Simulation summary

| formula | symmetry | theory | result |
|---|---|---|---|
| RhKO2 | R-3m | r²SCAN | K 3p orbital occupancy per atom 5.9; occupied K 3p band center relative to the valence band maximum -14.02 eV; Rh 4d orbital occupancy per atom 7.3; occupied Rh 4d band center relative to the valence band maximum -2.33 eV; O 2p orbital occupancy per atom 4.9; occupied O 2p band center relative to the valence band maximum -4.20 eV |
| L21 AlTiRu2 | - | r²SCAN | Ru 4d orbital occupancy per atom 7.5; occupied Ru 4d band center relative to the Fermi level -2.13 eV; Ti 3d orbital occupancy per atom 2.7; occupied Ti 3d band center relative to the Fermi level -2.10 eV; Al 3p orbital occupancy per atom 2.2; occupied Al 3p band center relative to the Fermi level -3.08 eV |
| W14VTa | Cmmm | r²SCAN | Ta 5d orbital occupancy per atom 4.0; occupied Ta 5d band center relative to the Fermi level -2.72 eV; V 3d orbital occupancy per atom 3.8; occupied V 3d band center relative to the Fermi level -1.87 eV; W 5d orbital occupancy per atom 4.9; occupied W 5d band center relative to the Fermi level -3.02 eV |
| Hg2TlCsCl6 | C2/c | r2SCAN+rVV10 | Cs 5p orbital occupancy per atom 6.0; occupied Cs 5p band center relative to the valence band maximum -6.58 eV; Tl 6s orbital occupancy per atom 1.9; occupied Tl 6s band center relative to the valence band maximum -3.12 eV; Tl 6p orbital occupancy per atom 0.8; Hg 5d orbital occupancy per atom 9.9 |
| CeLaS2F2 | P4mm | r²SCAN | Ce 4f orbital occupancy per atom 1.2; occupied Ce 4f band center relative to the valence band maximum -0.36 eV; S 3p orbital occupancy per atom 4.6; occupied S 3p band center relative to the valence band maximum -2.84 eV; F 2p orbital occupancy per atom 5.5; occupied F 2p band center relative to the valence band maximum -6.66 eV |
| UI4Br | P-1 | r2SCAN+rVV10 | U 6d orbital occupancy per atom 2.6; U 5f orbital occupancy per atom 2.8; occupied U 5f band center relative to the valence band maximum -0.70 eV; I 5p orbital occupancy per atom 5.0; occupied I 5p band center relative to the valence band maximum -1.39 eV; Br 4p orbital occupancy per atom 5.1 |
| IrCoO4 | Cmmm | r2SCAN+U | Co 3d orbital occupancy per atom 7.1; occupied Co 3d band center relative to the Fermi level -3.31 eV; Ir 5d orbital occupancy per atom 6.2; occupied Ir 5d band center relative to the Fermi level -4.67 eV; O 2p orbital occupancy per atom 4.9; occupied O 2p band center relative to the Fermi level -4.24 eV |
| CoCuK2Cl6 | P-1 | r2SCAN+U | K 3p orbital occupancy per atom 6.0; occupied K 3p band center relative to the valence band maximum -11.67 eV; Cu 3d orbital occupancy per atom 9.4; occupied Cu 3d band center relative to the valence band maximum -1.84 eV; Co 3d orbital occupancy per atom 7.2; occupied Co 3d band center relative to the valence band maximum -3.11 eV |
| Ga2CuMg8 | C2/m | r²SCAN | Cu 3d orbital occupancy per atom 9.9; occupied Cu 3d band center relative to the Fermi level -3.33 eV; Ga 4s orbital occupancy per atom 1.7; occupied Ga 4s band center relative to the Fermi level -6.46 eV; Ga 4p orbital occupancy per atom 3.9; occupied Ga 4p band center relative to the Fermi level -2.50 eV |
| Pt6PdLi | Fm-3m | r²SCAN | Pd 4d orbital occupancy per atom 9.2; occupied Pd 4d band center relative to the Fermi level -3.16 eV; Pt 5d orbital occupancy per atom 9.0; occupied Pt 5d band center relative to the Fermi level -3.34 eV |
| C8H36N4O16P4 | P-1 | r2SCAN+rVV10 | C 2p orbital occupancy per atom 3.0; occupied C 2p band center relative to the valence band maximum -4.37 eV; H 1s orbital occupancy per atom 0.5; occupied H 1s band center relative to the valence band maximum -5.52 eV; P 3p orbital occupancy per atom 1.3; occupied P 3p band center relative to the valence band maximum -4.89 eV |
| MnSb4SeS6 | C2/m | r2SCAN+rVV10 | Mn 3d orbital occupancy per atom 5.3; occupied Mn 3d band center relative to the valence band maximum -3.12 eV; Sb 5s orbital occupancy per atom 1.9; occupied Sb 5s band center relative to the valence band maximum -8.58 eV; Sb 5p orbital occupancy per atom 2.3; Se 4p orbital occupancy per atom 4.6 |
| LiScZrS4 | Imma | r²SCAN | Sc 3d orbital occupancy per atom 1.6; Zr 4d orbital occupancy per atom 2.5; S 3p orbital occupancy per atom 4.8; occupied S 3p band center relative to the valence band maximum -2.00 eV |
| C10H8N4S | P3221 | r2SCAN+rVV10 | C 2p orbital occupancy per atom 2.7; occupied C 2p band center relative to the valence band maximum -4.67 eV; H 1s orbital occupancy per atom 0.7; occupied H 1s band center relative to the valence band maximum -6.37 eV; N 2p orbital occupancy per atom 3.4; occupied N 2p band center relative to the valence band maximum -4.42 eV |
| Lu2Zn17 | P63/mmc | r²SCAN | Lu 5d orbital occupancy per atom 3.2; occupied Lu 5d band center relative to the Fermi level -2.35 eV; Lu 4f orbital occupancy per atom 14; occupied Lu 4f band center relative to the Fermi level -5.33 eV; Zn 3d orbital occupancy per atom 10; occupied Zn 3d band center relative to the Fermi level -7.86 eV |
| Ga8Ag2Cu3 | P2/m | r²SCAN | Ga 4p orbital occupancy per atom 2.2; occupied Ga 4p band center relative to the Fermi level -3.92 eV |
| C8H6BrCl3O | P-1 | r2SCAN+rVV10 | C 2p orbital occupancy per atom 2.6; occupied C 2p band center relative to the valence band maximum -5.08 eV; H 1s orbital occupancy per atom 0.7; occupied H 1s band center relative to the valence band maximum -5.59 eV; O 2p orbital occupancy per atom 4.3; occupied O 2p band center relative to the valence band maximum -4.19 eV |
| Tl3Er2SbS6 | C2/m | r2SCAN+rVV10 | Tl 6s orbital occupancy per atom 1.9; occupied Tl 6s band center relative to the valence band maximum -4.62 eV; Tl 6p orbital occupancy per atom 0.9; Er 5d orbital occupancy per atom 1.8; Sb 5s orbital occupancy per atom 1.9; occupied Sb 5s band center relative to the valence band maximum -7.93 eV |
| RhPd2Zn5 | I4/mmm | r²SCAN | Rh 4d orbital occupancy per atom 8.9; occupied Rh 4d band center relative to the Fermi level -2.38 eV; Pd 4d orbital occupancy per atom 9.5; occupied Pd 4d band center relative to the Fermi level -3.24 eV; Zn 3d orbital occupancy per atom 10; occupied Zn 3d band center relative to the Fermi level -7.54 eV |
| Sn6PtNi2 | P-31m | r²SCAN | Ni 3d orbital occupancy per atom 8.9; occupied Ni 3d band center relative to the Fermi level -2.01 eV; Pt 5d orbital occupancy per atom 9.1; occupied Pt 5d band center relative to the Fermi level -3.51 eV; Sn 5s orbital occupancy per atom 1.6; occupied Sn 5s band center relative to the Fermi level -6.94 eV |
| Nd2CuS2O14Te2 | P-1 | r2SCAN+U | Nd 5d orbital occupancy per atom 1.1; occupied Nd 5d band center relative to the valence band maximum -3.45 eV; Cu 3d orbital occupancy per atom 9.2; occupied Cu 3d band center relative to the valence band maximum -2.89 eV; Te 5s orbital occupancy per atom 1.4; occupied Te 5s band center relative to the valence band maximum -7.85 eV |
| Y3AgAu2 | P4/mmm | r²SCAN | Y 4d orbital occupancy per atom 2.1; occupied Y 4d band center relative to the Fermi level -2.39 eV; Ag 4d orbital occupancy per atom 9.7; occupied Ag 4d band center relative to the Fermi level -5.21 eV; Au 5d orbital occupancy per atom 9.6; occupied Au 5d band center relative to the Fermi level -5.06 eV |
| PaAc3K4Se8 | R-3m | r2SCAN+rVV10 | K 3p orbital occupancy per atom 6.0; occupied K 3p band center relative to the Fermi level -15.45 eV; Ac 6d orbital occupancy per atom 1.8; Ac 5f orbital occupancy per atom 0.4; occupied Ac 5f band center relative to the Fermi level -3.53 eV; Pa 6d orbital occupancy per atom 2.1 |
| Cu2NiCa | R3m | r²SCAN | Ni 3d orbital occupancy per atom 9.1; occupied Ni 3d band center relative to the Fermi level -1.49 eV; Cu 3d orbital occupancy per atom 9.8; occupied Cu 3d band center relative to the Fermi level -3.14 eV |
| Pt8Sr2Ge | Amm2 | r²SCAN | Pt 5d orbital occupancy per atom 9.1; occupied Pt 5d band center relative to the Fermi level -3.02 eV; Ge 4s orbital occupancy per atom 1.4; occupied Ge 4s band center relative to the Fermi level -9.50 eV; Ge 4p orbital occupancy per atom 2.9; occupied Ge 4p band center relative to the Fermi level -4.02 eV |
| Ni4La2Sb3As | P-4m2 | r²SCAN | As 4p orbital occupancy per atom 3.6; occupied As 4p band center relative to the Fermi level -3.97 eV |
| GaRuFe2 | P4/mmm | r²SCAN | Fe 3d orbital occupancy per atom 6.6; occupied Fe 3d band center relative to the Fermi level -2.90 eV; Ru 4d orbital occupancy per atom 7.5; occupied Ru 4d band center relative to the Fermi level -2.60 eV; Ga 4s orbital occupancy per atom 1.2; occupied Ga 4s band center relative to the Fermi level -7.63 eV |
| Zn2Au3Sr2 | Cmcm | r²SCAN | Au 5d orbital occupancy per atom 9.8; occupied Au 5d band center relative to the Fermi level -4.78 eV; Zn 3d orbital occupancy per atom 10; occupied Zn 3d band center relative to the Fermi level -7.44 eV |
| TlLiSiF6 | P312 | r²SCAN | Tl 6s orbital occupancy per atom 1.9; occupied Tl 6s band center relative to the valence band maximum -1.19 eV; Tl 6p orbital occupancy per atom 0.3; occupied Tl 6p band center relative to the valence band maximum -3.45 eV; Si 3p orbital occupancy per atom 0.7; occupied Si 3p band center relative to the valence band maximum -5.21 eV |
| RhCuSi | P4/nmm | r²SCAN | Rh 4d orbital occupancy per atom 8.5; occupied Rh 4d band center relative to the Fermi level -3.30 eV; Cu 3d orbital occupancy per atom 9.7; occupied Cu 3d band center relative to the Fermi level -4.30 eV; Si 3p orbital occupancy per atom 2.9; occupied Si 3p band center relative to the Fermi level -5.04 eV |
| LiZrPdTl | F-43m | r²SCAN | Tl 6p orbital occupancy per atom 2.8; occupied Tl 6p band center relative to the valence band maximum -2.09 eV |
| Am4O3Br4 | Pmm2 | r2SCAN+rVV10 | Am 6d orbital occupancy per atom 1.2; occupied Am 6d band center relative to the Fermi level -4.54 eV; Am 5f orbital occupancy per atom 6.5; occupied Am 5f band center relative to the Fermi level -0.67 eV; O 2p orbital occupancy per atom 4.7; occupied O 2p band center relative to the Fermi level -4.40 eV |